{"formula": "monoclinic FeLa2NiRu2", "sg": "No. 12", "xc": "optPBE-vdW", "volume of the unit cell [Å³]": 219.9, "number of formula units Z": 2}
{"formula": "zinc-blende MgSe", "xc": "MACE-MPA-0 (machine-learned potential)", "unit-cell volume (8 atoms) [Å³]": 216.7}
{"formula": "monoclinic Au2Cd2TiZr3", "sg": "No. 11", "xc": "r²SCAN", "conventional cell volume [Å³]": 322.6, "number of formula units Z": 2}
{"formula": "monoclinic Cd4HgTe8Zn3", "sg": "No. 5", "xc": "PET-OMat-S (machine-learned potential)", "unit cell volume [Å³]": 1079, "number of atoms in the cell": 32}
{"formula": "orthorhombic BaOSZn", "sg": "No. 63", "xc": "r²SCANh", "volume of the conventional unit cell [Å³]": 311.4, "number of atoms in the cell": 16}
{"formula": "K2NaVF6", "sg": "Fm-3m", "xc": "r²SCAN+U", "unit cell volume (40 atoms) [Å³]": 570.8, "volume per atom [Å³]": 14.27}
{"formula": "orthorhombic AlCuZn", "sg": "No. 44", "xc": "r²SCAN", "conventional cell volume [Å³]": 81.00, "number of atoms in the cell": 6}
{"formula": "tetragonal Ni4Rh3", "sg": "No. 139", "xc": "r²SCAN", "unit cell volume [Å³]": 170.4, "number of atoms in the cell": 14}
{"formula": "alpha-Zr", "xc": "PET-MAD-S 1.6 (machine-learned potential)", "cell volume [Å³]": 47.21, "number of atoms in the cell": 2}
{"formula": "tetragonal MoZr3", "sg": "No. 129", "xc": "r²SCAN", "unit cell volume (8 atoms) [Å³]": 168.2, "volume per atom [Å³]": 21.02}
{"formula": "AlInGa4P2Sb4", "sg": "Cm", "xc": "PET-OMat-S (machine-learned potential)", "volume of the conventional unit cell [Å³]": 671.9, "number of formula units Z": 2, "volume per atom [Å³]": 27.99}
{"formula": "hexagonal N5Ta4V", "sg": "No. 187", "xc": "SCAN", "volume of the conventional unit cell (10 atoms) [Å³]": 102.9}